First-principles data

vdW-DF2 gives V2TiWS8 (Pmm2, No. 25) a unit cell volume of 240.9 Å³ and a number of atoms in the cell of 12.
revTPSS gives V2Ru (I4/mmm, No. 139) a unit cell volume (Z = 2) of 78.56 Å³.
DFT-LDA gives Sc2Ge3S6 (R3m) a unit cell volume (hexagonal axes) of 631.2 Å³ and a number of atoms in the cell of 33.
EAM (force field) predicts that Co2FeAl (Fm-3m, No. 225) has a unit cell volume of 194.5 Å³ and a number of formula units Z of 4.
r2SCAN+D3(BJ) gives WSTe (P6_3mc, No. 186) a unit cell volume (6 atoms) of 127.3 Å³.
DFT (PBE) gives Mn2FeCo (Pmm2) (remark: doubtful) a unit cell volume of 41.68 Å³ and a number of atoms in the cell of 4.
MACE-MPA-0 (machine-learned potential) predicts that scheelite-type HfSiO4 (I4_1/a, No. 88) has a unit cell volume of 238.2 Å³, a number of formula units Z of 4 and a volume per atom of 9.924 Å³.
DFT (PBE) predicts that HfNb2N3 (I4/mmm, No. 139) has a unit cell volume (Z = 2) of 134.1 Å³.
rev-vdW-DF2 gives Hf3NbSe7Te (P3m1, No. 156) a unit cell volume of 295.6 Å³ and a number of atoms in the cell of 12.
CHGNet 0.3.0 (machine-learned potential) gives Ti2InC (P63/mmc) a unit cell volume (Z = 2) of 122.7 Å³.
DFT (PBE) gives TaMoN2 (P-3m1, No. 164) a unit cell volume of 167.8 Å³ and a number of atoms in the cell of 16.
rSCAN predicts that WTiO4 (I-4m2, No. 119) has a unit cell volume of 131.0 Å³ and a number of atoms in the cell of 12.
DFT (PBEsol) predicts that Y3Au4Ga2 (C2/m, No. 12) has a unit cell volume of 366.4 Å³ and a number of atoms in the cell of 18.
r2SCAN+U+rVV10 gives Ni(NO3)2·2H2O (P2_1/c, No. 14) a unit cell volume (Z = 2) of 271.5 Å³.
r2SCAN meta-GGA gives Y2SiS5 (P2_1/c, No. 14) a unit cell volume of 674.9 Å³, a number of formula units Z of 4 and a volume per atom of 21.09 Å³.
MACE-MPA-0+D3(BJ) (machine-learned potential) predicts that Ge2Bi2TeSe5 (Cm, No. 8) has a unit cell volume of 562.4 Å³ and a number of formula units Z of 2.
r2SCAN meta-GGA predicts that CsFeCrO4 (P63) has a unit cell volume (14 atoms) of 254.4 Å³.
r2SCAN+rVV10 predicts that NdNpO2I2 (P4mm) has a unit cell volume (Z = 1) of 150.4 Å³ and a volume per atom of 25.07 Å³.
DFT (PBEsol) gives antifluorite Na2O a unit cell volume of 170.0 Å³ and a number of atoms in the cell of 12.
r2SCAN meta-GGA gives Sc4Ni2AlGe4 (C2/m) a unit cell volume (22 atoms) of 367.4 Å³.
rVV10 predicts that TiAs2O6H2 (P-3, No. 147) has a unit cell volume of 132.9 Å³, a number of atoms in the cell of 11 and a volume per atom of 12.08 Å³.
HSE06 hybrid DFT gives cubic perovskite KMnF3 (Pm-3m, No. 221) a unit cell volume (Z = 1) of 74.55 Å³ and a volume per atom of 14.91 Å³.
r2SCAN meta-GGA predicts that LiYSe2 (P4/mmm, No. 123) has a unit cell volume of 92.14 Å³, a number of atoms in the cell of 4 and a volume per atom of 23.03 Å³.
r2SCAN+D4 predicts that Cu2MnAl Heusler alloy (Fm-3m) has a unit cell volume (16 atoms) of 203.5 Å³.
r2SCAN+rVV10 gives ZnHfN2 (P3m1) a unit cell volume (Z = 1) of 47.82 Å³ and a volume per atom of 11.96 Å³.
SevenNet-0 (machine-learned potential) predicts that TiO2 (P42/nmc) has a unit cell volume (Z = 2) of 60.82 Å³.
rVV10 predicts that C16H11N3 (P-1, No. 2) has a unit cell volume (Z = 2) of 569.9 Å³.
r2SCAN meta-GGA predicts that Ag3InHfO5 (P2/c, No. 13) has a unit cell volume (Z = 4) of 596.4 Å³.
PET-MAD-S 1.6 (machine-learned potential) gives HfZrGe2S8 (P422, No. 89) a unit cell volume of 231.3 Å³ and a number of atoms in the cell of 12.
r2SCAN meta-GGA predicts that Zr6Co16Ge7 (Fm-3m) has a unit cell volume of 1550 Å³ and a number of atoms in the cell of 116.
r2SCAN+rVV10 gives Rb2NiP (P-3m1) a unit cell volume (4 atoms) of 120.8 Å³ and a volume per atom of 30.20 Å³.
r2SCAN meta-GGA predicts that Li2CuIn (F-43m, No. 216) has a unit cell volume of 247.8 Å³ and a number of atoms in the cell of 16.